Simulation summary

CdHg2Zn2Te5 (I-4m2) by PBEsol -> unit cell volume (20 atoms) 633.5 Å³
Li2InGa2Ge2P (P3m1) by vdW-DF3-opt2 -> conventional cell volume 158.6 Å³, number of formula units Z 1
RbTlTe5 (Cm) by r2SCAN+rVV10 -> unit cell volume (14 atoms) 515.1 Å³, volume per atom 36.79 Å³
Ir2SbAsSe2 (P21) by MACE-MPA-0 (machine-learned potential) -> unit cell volume (Z = 2) 231.3 Å³
InGa3AlP5 (R3m) by r2SCAN+D3(BJ)+SOC -> volume of the unit cell (hexagonal axes, 30 atoms) 632.7 Å³
NbRh2Al3 (P4/mmm) by PBEsol -> volume of the conventional unit cell (6 atoms) 85.22 Å³
cotunnite (PbCl2) by r2SCAN+rVV10 -> volume of the conventional unit cell (Z = 4) 309.5 Å³
InBSb2 (P3m1) by PET-OMat-S (machine-learned potential) -> unit-cell volume (Z = 1) 103.1 Å³
SrCu2 (I41/amd) by r2SCAN+SOC -> unit cell volume 263.9 Å³, number of formula units Z 4
BaPt2In2 (I4/mmm) by r2SCAN -> cell volume V (10 atoms) 242.8 Å³
CoRh4PtNi2 (Cm) by PET-OMat-S (machine-learned potential) -> volume of the conventional unit cell 211.8 Å³, number of atoms in the cell 16
W2MoSi6 (C2/m) by r2SCAN -> unit cell volume 241.2 Å³, number of formula units Z 2
Ta5Nb (R-3m) by HSE06 -> cell volume V (hexagonal axes) 333.3 Å³, number of formula units Z 3
LiCdGaS3 (Cm) by HSE06 -> unit cell volume 260.5 Å³, number of atoms in the cell 12, volume per atom 21.71 Å³
cubic PbZrO3 (Pm-3m) by r2SCAN -> cell volume 71.63 Å³, number of formula units Z 1, volume per atom 14.33 Å³
Y3Hf2ZrP6 (C2/m) by PET-MAD-S 1.6 (machine-learned potential) -> cell volume (Z = 2) 485.7 Å³, volume per atom 20.24 Å³
AgP3 (I-42d) by r2SCAN+rVV10 -> unit cell volume 308.3 Å³, number of atoms in the cell 16
Ta3Ru4Cu (Pmmm) by MACE-MPA-0 (machine-learned potential) -> unit cell volume (Z = 1) 121.2 Å³
FeSi-type PtAl by HSE06 -> volume of the conventional unit cell 115.6 Å³, number of formula units Z 4
Pb2BiTaO6 (Fm-3m) by PBE -> unit cell volume 634.9 Å³, number of atoms in the cell 40
MnSe (Pm-3m) by PBE -> unit cell volume 34.10 Å³, number of atoms in the cell 2, volume per atom 17.05 Å³
Ti2MoCu (P4/mmm) by r2SCAN+SOC -> volume of the conventional unit cell 60.28 Å³, number of atoms in the cell 4, volume per atom 15.07 Å³
ScAuAl (P-62m) by optPBE-vdW -> unit cell volume 169.0 Å³, number of formula units Z 3
Na7Ca2Pd (Cmcm) by r2SCAN -> unit cell volume (40 atoms) 1409 Å³, volume per atom 35.22 Å³